Ag16Hg8Ge7WS32 [P1]
functional: r2SCAN meta-GGA
volume of the conventional unit cell: 1489 Å³
number of formula units Z: 1
volume per atom: 23.26 Å³

Ni6P [Cmcm]
functional: DFT (PBE)
volume of the conventional unit cell: 307.7 Å³
number of formula units Z: 4

Fe3Ca2O5 [C2/m, No. 12]
functional: PBE+U
volume of the unit cell (20 atoms): 248.0 Å³

GaAg2Ca3 [P4/mmm, No. 123]
functional: DFT (PBEsol)
unit-cell volume (6 atoms): 143.6 Å³

SnRb2TeO6 [R3, No. 146]
functional: r2SCAN meta-GGA
volume of the unit cell (hexagonal axes): 501.3 Å³
number of atoms in the cell: 30
volume per atom: 16.71 Å³

NbRuCo4 [F-43m]
functional: DFT (PBEsol)
unit cell volume (24 atoms): 285.0 Å³

Ti2PdPtIn2 [P-6m2]
functional: r2SCAN meta-GGA
conventional cell volume: 104.6 Å³
number of formula units Z: 1

RuNiZnCa2 [Cm, No. 8]
functional: HISS
remark: doubtful
unit-cell volume (Z = 2): 212.8 Å³

2H-CuYO2 [P6_3/mmc, No. 194]
functional: DFT (PBEsol)
unit cell volume: 120.5 Å³
number of atoms in the cell: 8

SnMgCuAgTe4 [I-4, No. 82]
functional: r2SCAN+D3(BJ)-ATM
unit cell volume (Z = 2): 500.3 Å³
volume per atom: 31.27 Å³

SnTiPb2O6 [R3m, No. 160]
functional: DFT (PBE)
conventional cell volume (hexagonal axes): 404.7 Å³
number of formula units Z: 3

PtPrSb [F-43m, No. 216]
functional: r2SCAN meta-GGA
unit-cell volume: 310.7 Å³
number of formula units Z: 4
volume per atom: 25.89 Å³

Cu4Sr3BaO6 [P1, No. 1]
functional: MACE-MPA-0+D3(BJ) (machine-learned potential)
unit cell volume (14 atoms): 264.4 Å³

CuLaAg2 [F-43m, No. 216]
functional: DFT (PBEsol)
conventional cell volume: 326.5 Å³
number of atoms in the cell: 16

spinel Sn3N4
functional: rSCAN
unit cell volume (56 atoms): 735.8 Å³
volume per atom: 13.14 Å³

PdNi3Zr2HfAs4 [Pm, No. 6]
functional: r2SCAN meta-GGA
unit-cell volume (Z = 1): 181.2 Å³

Rb6AlSb3 [P21/m]
functional: r2SCAN+rVV10
unit cell volume (20 atoms): 793.8 Å³

PtLu2Li [Fm-3m, No. 225]
functional: r2SCAN meta-GGA
volume of the conventional unit cell: 322.0 Å³
number of formula units Z: 4

RhCu3K2O6 [R-3m, No. 166]
functional: r2SCAN meta-GGA
unit cell volume (hexagonal axes): 560.2 Å³
number of atoms in the cell: 36

alpha-spodumene (AlLiSi2O6)
functional: r2SCAN meta-GGA
unit-cell volume: 389.6 Å³
number of atoms in the cell: 40

Hf3Rh2PdAl3 [P-62m]
functional: DFT (PBEsol)
unit cell volume (9 atoms): 150.6 Å³

Pb2GaLiO6 [P-31m, No. 162]
functional: r2SCAN meta-GGA
volume of the unit cell (10 atoms): 118.1 Å³
volume per atom: 11.81 Å³

AlScO3 [R3c, No. 161]
functional: SevenNet-0 (machine-learned potential)
volume of the conventional unit cell (hexagonal axes): 301.8 Å³
number of atoms in the cell: 30

AgOsSc2 [P4/mmm, No. 123]
functional: DFT (PBEsol)
cell volume: 71.22 Å³
number of atoms in the cell: 4
volume per atom: 17.80 Å³